LaAl2BiO6 [R32] / PBE / volume of the unit cell (hexagonal axes): 333.8 Å³ / number of atoms in the cell: 30 / volume per atom: 11.13 Å³
orthorhombic Ba2YbCu3O7 / r2SCAN / volume of the unit cell: 170.3 Å³ / number of formula units Z: 1
MgNd2Cu2 [#127] / MACE-MPA-0 (machine-learned potential) / volume of the unit cell (10 atoms): 234.7 Å³
TiPt [#62] / r2SCAN / volume of the unit cell: 129.1 Å³ / number of formula units Z: 4